{"formula": "MoAlGe", "sg": "Cmcm", "xc": "r²SCAN", "cell volume V [Å³]": 181.1, "number of atoms in the cell": 12, "volume per atom [Å³]": 15.09}
{"formula": "rhodium diantimonide (RhSb2)", "sg": "P21/c", "xc": "N12", "cell volume V (Z = 4) [Å³]": 254.1}